DFT results

Formula  Symmetry  Method  Remark  Result
Ag1 Hf1 In2  P4/mmm, No. 123  r²SCAN  metallic, and in good metals electrons carry most of the heat  B/G 2.12; longitudinal elastic wave velocity (vl) 3.95 km/s; transverse acoustic velocity 2.12 km/s; mean sound speed 2.37 km/s; Debye temperature θD 258 K; minimum lattice thermal conductivity 0.61 W m⁻¹ K⁻¹
Br2 Cs2 Ge1 I2  I4/mmm, No. 139  r2SCAN+rVV10  -  distance to the convex hull 0.0 meV per atom; E_coh per atom 2.97 eV atom⁻¹; calculated density 4.36 g/cm³; energy of formation including the spin-orbit interaction -1.324 eV atom⁻¹